Ge$_2$Si (space group P3m1) by GFN1-xTB (tight binding) => cell volume (Z = 2) 141.2 Å³, volume per atom 23.53 Å³
Mg$_6$AuGa (space group I4/mmm) by PET-MAD-S 1.6 (machine-learned potential) => unit cell volume 321.0 Å³, number of formula units Z 2, volume per atom 20.06 Å³
In$_2$PN (space group P3m1) by GGA-PBE => volume of the conventional unit cell (4 atoms) 83.61 Å³
tetragonal Na2TlPSe4 (space group I-42m, No. 121) by GGA-PBEsol => unit cell volume (Z = 2) 437.5 Å³, volume per atom 27.34 Å³
Hf$_2$Ge$_2$Te$_5$Se (space group Cm) by r2SCAN+rVV10 => cell volume 594.4 Å³, number of atoms in the cell 20
WSe$_3$ (space group P4/mbm) by GFN1-xTB (tight binding) (remark: doubtful: it relaxed to a cell whose proportions differ from the given one's by over 8%) => cell volume V 527.3 Å³, number of atoms in the cell 16
CuAl$_2$Se$_4$ (space group I-4) by r2SCAN+rVV10 => unit cell volume (14 atoms) 324.2 Å³
ferroelectric LiTaO$_3$ by BLYP => volume of the unit cell (hexagonal axes) 334.5 Å³, number of atoms in the cell 30
fluorite-type PtAl$_2$ by rSCAN => unit cell volume 206.3 Å³, number of atoms in the cell 12, volume per atom 17.19 Å³
Zr2Al3 (space group Fdd2) by GGA-PBEsol => cell volume V 732.6 Å³, number of formula units Z 8
C15 CaAl$_2$ by LDA => unit cell volume (Z = 8) 482.5 Å³
AlN (space group P-6m2) by LDA (remark: doubtful: it relaxed to a cell whose proportions differ from the given one's by over 8%) => unit cell volume 44.70 Å³, number of atoms in the cell 4
Ba$_2$GeS$_3$ (space group C2/c) by LDA => cell volume V (Z = 4) 659.1 Å³
Nb$_4$Ir$_4$Ga$_2$BiSb (space group I-4) by mBEEF => unit cell volume (24 atoms) 449.8 Å³, volume per atom 18.74 Å³
LaRuGe$_2$ (space group R-3m) by LDA => unit cell volume (hexagonal axes, 12 atoms) 233.0 Å³
Gd$_7$AlNbV$_7$O$_{32}$ (space group Cm) by HSE06 => volume of the conventional unit cell (96 atoms) 1285 Å³
GeSiO$_4$ (space group P-6m2) by GGA-PBE => unit-cell volume 230.5 Å³, number of formula units Z 2
BaIn$_2$O$_4$ (space group P2$_1$/c) by optB88-vdW => volume of the unit cell (Z = 8) 845.6 Å³
Al2Ga3N3As2 (space group C2) by r²SCAN => cell volume V (Z = 2) 294.2 Å³, volume per atom 14.71 Å³
MgTaRuCu (space group F-43m) by GGA-PBEsol => unit cell volume (Z = 4) 236.9 Å³
BaSr2Ca3As6 (space group R32) by SCAN => unit cell volume (hexagonal axes, Z = 3) 1066 Å³
Hf$_7$ZrC$_8$ (space group C2/m) by LDA => conventional cell volume 385.4 Å³, number of atoms in the cell 32, volume per atom 12.04 Å³
fluorite-type MnF$_2$ by r²SCAN => volume of the conventional unit cell 137.5 Å³, number of formula units Z 4
CuAlCr$_2$Te$_6$ (space group R3) by LDA => cell volume V (hexagonal axes, Z = 3) 702.2 Å³